Calculated properties

Q: What does r2SCAN+rVV10 with HSE06 band edges give for a Co₂Al₉(001) [P2₁/c] contact on GaSb(100) [F4̄3m] (remark: this method failed a lab check: a barrier's change between two metals on one substrate)?
A: The Schottky barrier Φ_n is 0.66 eV and the Schottky barrier Φ_p is -0.05 eV.

Task: estimate the r2SCAN result for NiCr₃V₄ in Pmmm.
Answer: V 3d orbital occupancy per atom 3.9, centroid of the occupied V 3d PDOS (E_F = 0) -1.73 eV, Cr 3d orbital occupancy per atom 5.2, centroid of the occupied Cr 3d PDOS (E_F = 0) -1.73 eV, Ni 3d orbital occupancy per atom 8.7 and centroid of the occupied Ni 3d PDOS (E_F = 0) -2.72 eV

Task: estimate the HSE06 result for InLa₂O₂ in I4/mmm.
Answer: calculated smallest direct gap 0.18 eV

Task: estimate the r2SCAN result for PbUO₄ (lead uranate) in Pbcm (evaluated at temperature T = 300 K).
Answer: κ_ph 1.6 W/m·K, κ_L (isotopically pure) 1.6 W/m·K, lattice contribution to the thermal conductivity with 100 nm grains 1.5 W/m·K, lattice thermal diffusivity 0.69 mm²/s, constant-volume heat capacity 2.29 MJ/(m³ K) and heat-capacity-weighted phonon–phonon linewidth in per cent of frequency 4.4

Q: What does r2SCAN give for Pu₃ULi₂S₆ in C2/m?
A: The closest Li–S contact distance is 2.63 Å, the closest Pu–S contact distance is 2.80 Å and the closest U–S contact distance is 2.80 Å.

Q: What does HSE06 + spin-orbit coupling give for n-type carriers in CuGePS in R3m?
A: The peak thermoelectric power factor per relaxation time at 300 K is 12 ×10¹⁰ W/(m K² s), the peak thermoelectric power factor per relaxation time at 600 K is 39 ×10¹⁰ W/(m K² s) and the peak thermoelectric power factor per relaxation time at 900 K is 82 ×10¹⁰ W/(m K² s).

Task: estimate the r2SCAN result for the (112) surface of YAuAl3 in I4mm (ending in Au over YAl2).
Answer: work function 4.1 eV

Task: estimate the r2SCAN result for BaPd2Zn2 in I4/mmm.
Answer: ħω_p 4.57 eV, Fermi velocity v_F (rms) 7.25 ×10⁵ m/s, resistivity–mean free path product (ρλ) 18.1 ×10⁻¹⁶ Ω m², ħω_p,min 3.20 eV, largest intraband plasma frequency 5.12 eV and resistivity–mean free path product along the best axis 14.8 ×10⁻¹⁶ Ω m²

Q: What does r2SCAN with HSE06 band edges give for a tellurium antisite on the zinc site in Be₃ZnTe₄ in P4̄3m?
A: The double acceptor level (-/2-) above E_v is 1.79 eV and the double acceptor level (-/2-) below E_c is 0.93 eV.

Q: What does HSE06 give for the complex formed by a silicon dopant on a hafnium site and a hydrogen interstitial in monoclinic hafnium(IV) oxide (remark: some electrons of Si_Hf(-2) may be the host's own)?
A: The complex binding energy (Fermi level at the conduction band minimum, positive if bound) is 0.19 eV.

Task: estimate the HSE06 result for the (0001) facet of ordered MoSe₀.₅S₁.₅ in P6̄m2 (S-terminated, with Mo, S, S, Mo, S and Se beneath, from the bulk band edges).
Answer: VBM depth below vacuum 5.7 eV

Q: What does r2SCAN give for In₄CuEu in Cmcm?
A: The normalized volume derivative of the magnetic moment, (V/M)(dM/dV) is 0.02 and the incompressibility K is 54.9 GPa.

Task: estimate the r2SCAN result for Al₂Rh₃Ti in P4/mmm.
Answer: reflectivity at 450 nm 42 %, reflectivity at 550 nm 40 %, reflectivity at 633 nm 44 % and reflectivity at 650 nm 45 %

Q: What does r2SCAN + spin-orbit coupling give for free holes in Ca₂Sr₂P₂O in I4/mmm?
A: The peak thermoelectric power factor per relaxation time at 300 K is 15 ×10¹⁰ W/(m K² s), the peak thermoelectric power factor per relaxation time at 600 K is 32 ×10¹⁰ W/(m K² s) and the peak thermoelectric power factor per relaxation time at 900 K is 45 ×10¹⁰ W/(m K² s).

Q: What does r2SCAN give for the (100) facet of Mn₇YO₁₂ in Im3̄ (terminated by 2 O, with 2 O and 4 Mn beneath and, on the other side, YMn₃O₄-terminated, with 2 O beneath)?
A: The avg. surface energy γ_s is 1.42 J/m² and the half the trace of the mean surface stress tensor (tensile positive) is 2.6 N/m.

Task: estimate the HSE06 result for AuMn₂S₄ in Fd3̄m.
Answer: calculated energy gap for one spin direction 1.20 eV

Q: What does DD-r2SCANH give for ZnAsInS4 in Imma?
A: The calculated bandgap energy is 1.8 eV.

Q: What does r2SCAN give for joegoldsteinite (manganese thiochromite) (evaluated at temperature T = 300 K)?
A: The heat-carrier mean free path (median) is 130 nm, the median v_g of heat-carrying phonons is 3.1 km s⁻¹ and the median relaxation time of heat-carrying phonons is 37 ps.

Q: What does r2SCAN+U give for Mn₂Bi₃O₇ in P2₁?
A: The antiferromagnetic ordering temperature is 70 K, the MFA critical temperature T_c is 179 K, the paramagnetic Curie temperature θ_p is 63 K, the magnon bandwidth W is 36 meV and the maximum spin wave speed c_max is 4.1 km s⁻¹.

Q: What does HSE06 give for the (100) facet of Cu₃V₂O₁₁ in C2/m (O-terminated, with 2 O and O beneath, from the bulk band edges)?
A: The VBM depth below vacuum is 8.5 eV.

Q: What does r2SCAN with HSE06 band edges give for F on O's site in AgSO3F in P21 (site 2a at 0.06 0.27 0.75)?
A: The N_unpaired (q = +1) is 0.00, the N_unpaired (q = 0) is 1 and the N_unpaired (q = -1) is 0.00.

Task: estimate the r2SCAN result for Ru₃VTi₄ in Pmmm.
Answer: ħω_p 3.40 eV, Fermi velocity v_F (rms) 3.80 ×10⁵ m/s, resistivity–mean free path product (ρλ) 19.5 ×10⁻¹⁶ Ω m², ħω_p,min 3.22 eV, largest intraband plasma frequency 3.62 eV and resistivity–mean free path product along the best axis 16.5 ×10⁻¹⁶ Ω m²

Task: estimate the r2SCAN result for 2H-NbLiSe₂ in P6₃/mmc.
Answer: VB1–VB2 splitting 0.51 eV

Task: estimate the r2SCAN result for Ga₄Pt₂ScCa in Amm2.
Answer: interband contribution to ε_2 at 0.5 eV 56, interband contribution to ε_2 at 0.75 eV 30, interband contribution to ε_2 at 1 eV 26, interband contribution to ε_2 at 1.25 eV 18, interband contribution to ε_2 at 1.5 eV 21 and interband contribution to ε_2 at 2 eV 19

Q: What does r2SCAN give for 119Sn Mössbauer spectroscopy of SnMgTeO₆ in P3̄1c?
A: The Sn isomer shift relative to CaSnO₃ or SnO₂ is -0.01 mm/s, the Sn quadrupole splitting is 0.01 mm/s, the main component V_zz of the EFG tensor at Sn is -0.152 ×10²¹ V/m² and the asymmetry parameter η of the Sn EFG tensor is 0.00.

Task: estimate the r2SCAN+rVV10 result for the (113) facet of Bi₄ZnLa₂ in P4̄m2.
Answer: work function 4.1 eV

Q: What does PET-OMat-S (machine-learned potential) give for TlAcSe₂ in R3̄m?
A: The bulk modulus B_0 is 33 GPa.

Task: estimate the r2SCAN result for MgRh4Ga3 in Pmmm.
Answer: ρ × λ (worst axis) 25.4 ×10⁻¹⁶ Ω m²

Q: What does r2SCAN+rVV10 give for CuPd(110) on Si2N2O(010) (sinoite structure)?
A: The equilibrium interfacial distance d_0 is 1.71 Å.

Task: estimate the r2SCAN result for Ba₆PtGeBi in P6̄.
Answer: magnetic moment per atom 0.0 μB per atom

Q: What does r2SCAN give for BeZn₃Te₄ in I4̄2m?
A: The Kurtz–Perry effective second-harmonic generation coefficient d_KP is 30.6 pm/V, the maximum second-order NLO coefficient d for co-polarized fundamental and SH waves is 41.8 pm/V and the Miller's rule coefficient Δ is 0.106 pm/V.

Q: What does PBEsol give for GaZn₃ScSe₆ in R3m?
A: The isotropic shear modulus μ (Hill approximation) is 21.29 GPa, the E_Hill is 56.61 GPa, the elastic modulus C11 is 92.00 GPa, the elastic modulus C12 is 43.83 GPa, the elastic modulus C13 is 34.77 GPa and the elastic modulus C33 is 89.09 GPa.